Simulation summary

When CeNi2Si2 [I4/mmm] is calculated with r²SCAN, the unit cell volume is 153.7 Å³ and the number of atoms in the cell is 10.